Computed values

[r²SCAN] Ag6ZnAl (P-6m2): lightness in the CIE L*a*b* color space = 93, CIE 1976 a* coordinate = -1, b* value = 11, chroma C* = 12
[r²SCAN+U] trigonal CoPdIrO6 (No. 163): Co 3d PDOS per atom integrated over occupied states = 7.1, barycentre of the filled part of the Co 3d band referenced to the Fermi energy = -3.06 eV, Pd 4d PDOS per atom integrated over occupied states = 7.8, barycentre of the filled part of the Pd 4d band referenced to the Fermi energy = -4.26 eV, Ir 5d PDOS per atom integrated over occupied states = 6.1, barycentre of the filled part of the Ir 5d band referenced to the Fermi energy = -4.98 eV
[r²SCAN] rhombohedral Y6VO12 (No. 148): average Bader volume of Y = 12.3 Å^3, average Bader volume of V = 6.4 Å^3, average Bader volume of O = 14.1 Å^3
[r²SCAN] NiTa7 (P4/mmm): lowest zone-center optical phonon frequency (negative if imaginary) = 98.71 cm-1